According to DFT (PBEsol), cubic ordered RuAl0.25Ga0.75 (Im-3m) has a directionally averaged linear coefficient of thermal expansion (CTE) at room temperature of 9.621 ppm/°C, a Grüneisen parameter at room temperature of 2.224, a Cp(300 K) of 48.34 J/(mol K) and an entropy (298.15 K) of 60.88 J/(mol K).